Calculated properties

1. Cd5TeS4 [I-4m2, tetragonal]: HSE calculated band gap 1.34 eV [expt.: CdS0.8Te0.2 (alloy): optical gap = 2.0 eV (film, direct allowed transition, Tauc plot)]
2. ScRh2CuB [P4/mmm]: PET-OMat-S (machine-learned potential) second-order elastic constant C44 14.10 GPa, Poisson's ratio (Hill) 0.364
3. Cd3STe2 [Imm2, orthorhombic], -3% biaxial strain in the (001) plane: AM05 lowest zone-center optical phonon frequency (negative if imaginary) 32.99 1/cm
4. ZrTi2Si2 [P4/mbm]: BEEF-vdW formation energy per atom -0.74 eV atom⁻¹
5. AgI2 [P-1]: r²SCAN+rVV10 d_NN(Ag–I) 2.82 Å
6. FePt4PdAs [P4/mmm, tetragonal]: PBEsol+DMFT largest persistent d-electron local moment in the paramagnet 3.041 μB, largest unscreened (instantaneous) d-shell local moment 3.147 μB
7. yavapaiite-type BaGe(PO4)2, aluminum replacing germanium: r²SCAN with HSE06 band edges (remark: further charges may be stable) (0/1-) CTL above the VBM 1.64 eV, (0/1-) CTL below the CBM 4.90 eV
8. Ca2LaCu6 [P6/mmm]: r²SCAN plasma energy ħω_p 4.67 eV, √⟨v_F²⟩ 5.50 ×10⁵ m/s, product of electrical resistivity ρ and carrier mean free path λ 13.4 ×10⁻¹⁶ Ω m², smallest intraband plasma frequency 4.00 eV, largest principal value of ω_p 4.97 eV, ρλ product along the best axis 12.4 ×10⁻¹⁶ Ω m²
9. Cr4PdGaS8 [F-43m, cubic]: DFT-LDA magnetic moment per atom 0.78 Bohr magnetons per atom
10. MnNi9Cu2 [P4/mmm, tetragonal]: r²SCAN + spin-orbit coupling Cu orbital moment for magnetization along the c axis 0.004 μB, m_L(Cu) with spins along the a direction 0.003 μB
11. Fe3Pt [R-3m, rhombohedral]: r²SCAN formation energy per atom -0.15 eV atom⁻¹
12. AlS [P2/m, monoclinic]: HSE calculated band gap 2.58 eV